Within mTASK, thortveitite-type magnesium pyroarsenate in C2/m is found to have a calculated band gap of 5.59 eV.
Within DFT-LDA, a film, in (001) orientation, of Pt2Rh (about 12 Å thick, with Ni for the outermost Pt) is found to have a net magnetic moment of 0.26 μB per atom.
SnTiRbCl6 in C2 was studied in HSE06 hybrid DFT, where its sizes of the largest moments within atomic spheres (Ti) equals 0.82 μB.
Al2Eu2SrGe4 in C2/m was studied in r2SCAN meta-GGA, where its calculated band gap equals 0.00 eV.
C on O's site in Y6TeO12 in R-3 (site 18f at 0.04 0.18 0.89, in the growth that favours it most) was studied in r²SCAN with HSE06 band edges, where its formation energy with Fermi level at valence band top (charge +4) equals -3.15 eV, its formation energy with Fermi level at valence band top (charge +1) equals 3.50 eV and its formation energy with Fermi level at valence band top (charge 0) equals 6.50 eV.
Bi11Sb in Cm was studied in r²SCAN+rVV10, where its bulk modulus equals 35 GPa.
Within r²SCAN + SOC, electron transport in CuNa2As in Cmcm (remark: The undoped crystal's own electrons and holes change the coefficient by 10 μV/K or more up to 10¹⁸ per cm³ at 900 K, and the second set's often at heavier doping and lower temperature too. Those values hang on the gap, and on giving electrons and holes the same relaxation time. r2SCAN usually makes a gap too narrow. HSE06 gives these bands a gap of 1.27 eV) is found to have a Seebeck coefficient at 300 K (doping 1e+18 per cm³) of -412 μV/K, a Seebeck coefficient at 300 K (doping 1e+19 per cm³) of -226 μV/K, a Seebeck coefficient at 300 K (doping 1e+20 per cm³) of -103 μV/K and a Seebeck coefficient at 300 K (doping 1e+21 per cm³) of -35 μV/K.
Within r²SCAN+rVV10, CsAmSe2 in P63/mmc is found to have a volume of 33.5 Å³ per atom.
Within r2SCAN meta-GGA, Sc4Zr2C3S3 in C2/c is found to have a volume of 15.4 Å³ per atom.
Within r²SCAN+U+rVV10, VHg3S2F6 in C2/m (at 300 K) is found to have a lattice thermal conductivity of 1.1 W/(m K), an isotopically pure lattice thermal conductivity of 1.1 W/(m K), a lattice thermal conductivity in 100 nm grains of 0.94 W/(m K), a lattice thermal diffusivity of 0.54 mm²/s, an isochoric heat capacity of 2.11 MJ/(m³ K) and a heat capacity weighted anharmonic linewidth percent of frequency of 7.1.
Within r2SCAN meta-GGA, RuSr3NaO6 in R-3c (at 300 K) is found to have a lattice thermal conductivity within one 100 nm grain (a) of 3.5 W/(m K), a lattice thermal conductivity within one 100 nm grain (b) of 3.5 W/(m K) and a lattice thermal conductivity within one 100 nm grain (c) of 3.6 W/(m K).
Within r²SCAN+U, Cu2Fe3Nb(PO4)6 in P1 is found to have a nearest neighbours (P–O) of 1.50 Å, a nearest neighbours (Nb–O) of 1.90 Å, a nearest neighbours (Fe–O) of 1.91 Å and a nearest neighbours (Cu–O) of 1.99 Å.